Computed values

compound & space group & functional & Fermi-level density of states [per eV per atom] \\
\hline
Ti5VZn2 & I4/mmm & DFT (r2SCAN) & 0.75 \\
Th6As2P3S & C2/m & r2SCAN+rVV10 & 0.53 \\
BaAg2In10 & Fmmm & DFT (r2SCAN) & 0.38 \\
Ca2LaAu3 & P4/mmm & DFT (r2SCAN) & 0.64 \\
TiCoZn2 & P21/m & DFT (r2SCAN) & 0.54 \\
Ba4Rh3C5 & C2/m & DFT (r2SCAN) & 0.37 \\
Mg3AuGa3Ge2 & P-62m & DFT (r2SCAN) & 0.23 \\
Y4RuIr2 & R-3m & DFT (r2SCAN) & 0.46 \\
Mg3ZnIn3 & Cmmm & DFT (r2SCAN) & 0.38 \\
RuPdIn2 & P4/mmm & DFT (r2SCAN) & 0.24 \\
Mo2O3F & Cmcm & r2SCAN+U & 0.084 \\
Y3C5 & P4/mmm & DFT (r2SCAN) & 0.19 \\
La4Cu3Sb8 & P-4m2 & r2SCAN+rVV10 & 0.33 \\
ScZrNi2 & Amm2 & DFT (r2SCAN) & 0.62 \\
Pd2PtSn & F-43m & DFT (r2SCAN) & 0.41 \\
Sc2Pt2In3Ge & Cm & DFT (r2SCAN) & 0.25 \\
SrAuSn2 & P21/m & DFT (r2SCAN) & 0.30 \\
Mg3Sb & Pm-3m & DFT (r2SCAN) & 0.37 \\
Sc3Ta2NbC6 & C2/m & DFT (r2SCAN) & 0.13 \\
ScCu3Zn2 & P63/mmc & DFT (r2SCAN) & 0.50 \\
TaNb6Mo2 & C2/m & DFT (r2SCAN) & 1.03 \\
Ba2Pt6InGa & R-3m & DFT (r2SCAN) & 0.20 \\
ScNiGaN & P4/nmm & DFT (r2SCAN) & 0.35 \\
Mn3Pt12Sb & P4/mmm & DFT (r2SCAN) & 0.69 \\